{"compound": "Ga3TeSe2", "space_group": "Cm", "system": "+0.5% biaxial strain in the (001) plane", "method": "HSE06+D3(BJ)", "calculated energy band gap [eV]": 1.34}